{"compound": "trigonal ScSnIO₆", "space_group": "P312, no. 149", "method": "PBEsol", "unit cell volume [Å³]": 126.5, "number of formula units Z": 1, "volume per atom [Å³]": 14.06}
{"compound": "Rb3AgCo2Cl8", "space_group": "P-3m1", "method": "r2SCAN+U+rVV10", "unit cell volume (14 atoms) [Å³]": 397.7}
{"compound": "monoclinic BaBiSb", "space_group": "P2₁/m, no. 11", "method": "r2SCAN", "unit cell volume [Å³]": 223.7, "number of formula units Z": 2}
{"compound": "monoclinic Li₂ZnSnSeTe₃", "space_group": "Cm, no. 8", "method": "r2SCAN", "unit cell volume [Å³]": 470.1, "number of atoms in the cell": 16, "volume per atom [Å³]": 29.38}